DFT results

Sr2Ta2O7 in Cmc21 by hybrid DFT (HSE06) -> electronic part of the relative permittivity (εel) 3.90, refraction index 1.97, optical anisotropy Δn 0.071, below-gap reflectance 0.107, αel 18.1 Å³ per formula unit
rhombohedral Pt₄SiP in #166 by DFT (PBEsol) -> lowest zone-centre optic mode frequency (negative when imaginary) 87.64 cm^-1
monoclinic La₂MgTiO₆ (lanthanum magnesium titanate) in #14 by r2SCAN with spin–orbit coupling -> spin splitting ΔEVB 0.00 meV, valence-band spin-splitting coefficient α 0.00 eV Å, magnitude of the conduction-band spin splitting 0.00 meV, linear spin-splitting coefficient of the conduction band 0.00 eV Å
orthorhombic NaCuZrS₃ in #63, mobile electrons by HSE06 with spin–orbit coupling -> (PF/τ)_max (300 K) 18 ×10¹⁰ W/(m K² s), (PF/τ)_max (600 K) 40 ×10¹⁰ W/(m K² s), (PF/τ)_max (900 K) 54 ×10¹⁰ W/(m K² s)
monoclinic InGa₄N₄Sb in #8 by DFT (PBEsol) -> calculated electronic band gap 0.0 eV
monoclinic MnFeF₅ in #15 by r2SCAN+U -> logarithmic volume derivative of the magnetic moment 0.10, bulk modulus (K) 83.0 GPa
rhombohedral NaPtF₆ in #148 by DFT (r2SCAN) -> site-projected magnetic moment of Pt 0.39 Bohr magnetons, site-projected magnetic moment of F 0.07 Bohr magnetons
orthorhombic NaAlSiS₄ in #63 by DFT (r2SCAN) -> Al 3p orbital occupancy per atom 1.6, Si 3p orbital occupancy per atom 2.1, S 3p orbital occupancy per atom 4.8, normalized first moment of the occupied S 3p projected density of states about the VBM -2.56 eV
monoclinic LiNiO₂ (lithium nickel oxide) in #14 by r2SCAN+U -> energy offset ΔE to the next same-spin valence band 0.01 eV
orthorhombic AgGaSnSe₄ in #74 by hybrid DFT (HSE06) (remark: doubtful) -> calculated Eg^dir 0.770 eV
Y4HfPt5 in P4/mmm by MACE-MPA-0 (machine-learned potential) -> C44 33.61 GPa, VRH Poisson's ratio 0.365, longitudinal wave speed cL in a polycrystal 3.665 km/s, transverse acoustic velocity vT in polycrystalline form 1.691 km/s, Debye temperature derived from elastic moduli 206.1 K
Ca6Si3O11(OH)2 in P-1 by DFT (r2SCAN) -> hole effective mass at 20° from [11̄0] 16 m_0, hole effective mass at 21° from [110] 26 m_0
Fr3Ce(PO4)2 in P-3m1 by hybrid DFT (HSE06) -> calculated electronic band gap 4.1 eV
ZnSe (100) (F4̄3m)/MgGeP₂ (001) (I4̄2d) heterojunction by hybrid DFT (HSE06) (remark: not checked against measurements) -> valence band offset Ev(ZnSe) − Ev(MgGeP₂) 0.09 eV, conduction band offset Ec(ZnSe) − Ec(MgGeP₂) 0.35 eV
orthorhombic dimolybdenum carbide, isolated Sn impurity by DFT (r2SCAN) (remark: it replaces Mo) -> heat of solution ΔH_sol at the solubility limit 3.09 eV, solute-induced volume change 4.7 Å³ per solute atom
monoclinic ScS₂ in #15 by r2SCAN+rVV10 -> cell volume per atom 22 A^3/atom